Task: estimate the r²SCAN result for α-Bi(SeO3)Cl.
Answer: rms displacement along one axis at 298 K (Bi) 0.107 Å, rms displacement along one axis at 298 K (Se) 0.109 Å, rms displacement along one axis at 298 K (Cl) 0.136 Å and rms displacement along one axis at 298 K (O) 0.131 Å

Q: What does r²SCAN give for the (010) surface of Ti3In2Se6 [C2/m] (5.3 Å film) (remark: doubtful: the gap is so narrow that the bands may be crossed or inverted)?
A: The computed band gap is 0.05 eV.

Task: estimate the r2SCAN+rVV10 result for triclinic C22H28MnN4O6 [P-1, #2].
Answer: elastic constant (C45) 2.1 GPa, elastic constant (C46) -1.1 GPa and elastic constant (C56) 0.1 GPa

Q: What does r²SCAN give for trigonal La6Al2GeS14 [P3, #143] (calculated at 600 K)?
A: The frequency below which heat is carried in 100 nm grains (50%) is 37 cm-1 and the frequency below which heat is carried in 100 nm grains (90%) is 74 cm-1.

Q: What does HSE give for triclinic manganese niobium oxide MnNb4O12 [P1, #1]?
A: The computed band gap is 3.43 eV.

Task: estimate the r²SCAN result for YHf4N6 [C2/m].
Answer: shear modulus 142 GPa and Young's modulus 347 GPa

Q: What does r2SCAN with spin–orbit coupling give for tetragonal strontium silver oxide SrAg2O4 [I41/a, #88]?
A: The r2SCAN gap with the coupling is 1.32 eV.

Q: What does PET-OMAD-S (machine-learned potential) give for Mg2CuAl [Amm2]?
A: The lowest optical phonon at the zone centre (negative if imaginary) is 100.3 cm⁻¹.